First-principles data

crystal  symmetry  system  functional  remark  result
Hf3Rh2Si3  Cmcm  -  r2SCAN meta-GGA  -  plasma frequency 3.19 eV; rms Fermi velocity 3.36 ×10⁵ m/s; resistivity times mean free path 18.2 ×10⁻¹⁶ Ω m²; lowest plasma frequency 3.10 eV; highest plasma frequency 3.29 eV; resistivity times mean free path along best axis 16.4 ×10⁻¹⁶ Ω m²
K2CaPbBr6  Fm-3m  -  SCAN  -  calculated band gap 4.14 eV
CuZnCl3  C2/m  -  r2SCAN+rVV10  -  hole mass (along b) 1.6 m_e; hole mass (normal to the bc plane) 35 m_e
AlSiTe3  P-31m  electron transport  HSE06 with spin–orbit coupling  -  Seebeck coefficient at 300 K (doping 1e+18 per cm³) -498 μV/K; Seebeck coefficient at 300 K (doping 1e+19 per cm³) -302 μV/K; Seebeck coefficient at 300 K (doping 1e+20 per cm³) -130 μV/K; Seebeck coefficient at 300 K (doping 1e+21 per cm³) -47 μV/K
SbSe2  R-3m  -  r2SCAN+rVV10  -  shear modulus 13.4 GPa; Young's modulus 35.4 GPa; Poisson ratio 0.32; density 5.80 g/cm³; hydrostatic bulk modulus 27.0 GPa; universal anisotropy index 2.3
Sr(AsF6)2  I-42d  -  r2SCAN meta-GGA  -  strongest infrared line 621 cm-1; strongest infrared line's intensity 863 km/mol; total infrared intensity 2903 km/mol; highest polar longitudinal frequency 765 cm-1
MoVTe4  P-6m2  -  TASK  -  magnetic moment 0.17 μB per atom
Li2CaNbF8  I-4  -  r2SCAN meta-GGA  -  magnetisation 0.087 T
Cd2OSe  Pnma  -  r2SCAN meta-GGA  -  states at the Fermi level per eV per atom of its element (Cd 4d) 0.001; states at the Fermi level per eV per atom of its element (O 2p) 0.001; states at the Fermi level per eV per atom of its element (Se 4p) 0.020
MoZn3  P4/mmm  -  HSEsol+SOC  -  density of states within about 0.2 eV of the Fermi level 0.389 states/eV per atom; mean Fermi velocity 5.875 10⁵ m/s
ScNi2Si  P63/mmc  -  r2SCAN meta-GGA  -  volume 13.6 Å³ per atom
spinel Y2MgTe4  -  -  HSE06 hybrid DFT  -  volume 35.1 Å³ per atom
In2BiSbSe4  P2/m  -  r2SCAN meta-GGA  without LO-TO splitting  highest zone-center phonon 136 cm⁻¹
Sc3ZrRu  C2/m  -  r2SCAN meta-GGA  -  permittivity at 633 nm (ε1) 0.72; permittivity at 633 nm (ε2) 20
NbVW4  P4/mmm  -  r2SCAN meta-GGA  metallic, and in good metals electrons carry most of the heat  bulk over shear modulus 2.29; longitudinal sound speed 5.29 km/s; transverse sound speed 2.78 km/s; mean sound speed 3.11 km/s; Debye temperature 369 K; minimum lattice thermal conductivity 0.96 W/(m K)
RbAg2SbS4  P3_221  -  optB88-vdW  -  formation energy -0.43 eV per atom
Dy-211 (BaDy2CuO5)  -  -  r2SCAN+U  4f levels left out  energy above hull 0.0 meV/atom; density 8.20 g/cm³; net moment without 4f moments 0.00 μB per formula unit
K2GaNpCl6  R3  -  r2SCAN+U  -  volume 33.1 Å³ per atom
Y2NpO6  Immm  -  r2SCAN shifted to the HSE06 gap  -  refractive index at long wavelengths 2.36; electronic permittivity 5.56; refractive index at 589 nm 2.59; birefringence at long wavelengths 0.182; birefringence at 589 nm 0.507; onset of direct absorption at 1 per μm 2.54 eV
MgPb3S4  R-3m  -  r2SCAN meta-GGA  -  lattice constant a 4.069 Å; lattice constant c 40.72 Å; density 6.605 g/cm³; mean distance to the nearest neighbour 2.864 Å
ordered In0.25Ga0.75As  Pmm2  Cu(i)^{0}, vs. pure elements, 32 atoms/cell  PET-OMat-S (machine-learned potential)  -  formation energy 1.28 eV
YbHgO2  R-3m  -  r2SCAN meta-GGA  -  resistivity times mean free path along worst axis 116 ×10⁻¹⁶ Ω m²
B-type Sm2O3  -  -  r2SCAN meta-GGA  -  mean phonon frequency (Sm) 143 cm-1; mean phonon frequency (O) 381 cm-1
B2 IrAl  Pm-3m  electrons  r2SCAN with spin–orbit coupling  The undoped crystal's own electrons and holes change the coefficient by 10 μV/K or more up to 10²¹ per cm³ at 300 K, up to 10²¹ at 600 K and up to 10²¹ at 900 K, and the second set's often at heavier doping and lower temperature too. Those values hang on the overlap, and on giving electrons and holes the same relaxation time. HSE06 gives these bands no gap  Seebeck coefficient at 900 K (doping 1e+18 per cm³) -10 μV/K; Seebeck coefficient at 900 K (doping 1e+19 per cm³) -10 μV/K; Seebeck coefficient at 900 K (doping 1e+20 per cm³) -10 μV/K; Seebeck coefficient at 900 K (doping 1e+21 per cm³) -15 μV/K
La2PdZnP2O2  P-4m2  -  MACE-MPA-0 (machine-learned potential)  -  shear modulus (Hill average) 42.16 GPa; Young's modulus (Hill average) 108.9 GPa; elastic constant C11 159.7 GPa; elastic constant C12 62.00 GPa; elastic constant C13 59.10 GPa; elastic constant C33 115.7 GPa
LaPdSn  Pnma  (001) face, thickness t = 7.9 Å  r2SCAN meta-GGA  -  surface energy 1.23 J/m²
MnCo2Ru  P4/mmm  -  r2SCAN with spin–orbit coupling  -  orbital moments (spins along c, Co) 0.074 μB; orbital moments (spins along a, Co) 0.078 μB
Li3SmDy2Se6  C2/m  -  r2SCAN meta-GGA  -  formation energy -1.96 eV per atom
Mg9Si5  P63/m  (11-23) surface, ending in Si over Mg2Si3, Si and Mg  r2SCAN meta-GGA  -  tensile surface stress averaged over directions 0.5 N/m
orthorhombic MgGeN2  -  -  r2SCAN meta-GGA  -  largest coupling of a longitudinal thickness vibration 6.1 %; largest longitudinal piezoelectric strain coefficient 6.1 pC/N; largest longitudinal piezoelectric stress coefficient 1.25 C/m²; largest transverse coefficient e31,f of a clamped film 1.09 C/m²; largest longitudinal piezoelectric voltage coefficient 64.5 mV m/N; largest harvesting figure e31,f²/ε 13.4 GPa
Na2PbGeBr6  R3  -  r2SCAN shifted to the HSE06 gap with spin–orbit coupling  -  calculated onset above band gap 0.08 eV; onset of direct absorption at 10 per μm 3.11 eV; direct absorption at 589 nm 0.00 per μm; efficiency of an ideal solar cell 0.5 μm thick by direct absorption 13.3 %
CdMn2Cl6  P-31m  -  r2SCAN+U+rVV10  -  formation energy -1.54 eV per atom